First-principles data

With r²SCAN, we obtain for orthorhombic perovskite GdGaO3 a bulk modulus K of 196 GPa.